Simulation summary

Within r2SCAN+rVV10, Zr2TlP [R-3m] is found to have a unit cell volume (hexagonal axes) of 256.1 Å³, a number of formula units Z of 3 and a volume per atom of 21.34 Å³.

Within HSE06, Sc2AuZn [P4/mmm] is found to have a unit cell volume (Z = 1) of 76.40 Å³ and a volume per atom of 19.10 Å³.

Within PBEsol, CsKNaH2F [I4mm] is found to have a unit cell volume (12 atoms) of 266.0 Å³ and a volume per atom of 22.17 Å³.

In2PAs [Pca21] was studied in r2SCAN, where its unit cell volume equals 396.6 Å³ and its number of formula units Z equals 4.

Sc2Ni4PbSn [P4/mmm] was studied in r2SCAN, where its unit cell volume equals 122.6 Å³ and its number of atoms in the cell equals 8.

Pb5SnSe6 [P-3m1] was studied in r2SCAN, where its unit cell volume (12 atoms) equals 349.4 Å³ and its volume per atom equals 29.11 Å³.

Within r2SCAN, Lu5Sb3S [P63/mcm] is found to have a unit cell volume (18 atoms) of 424.2 Å³.

MgHgPb2As4 [I-4] was studied in WC, where its unit cell volume equals 481.2 Å³ and its number of formula units Z equals 2.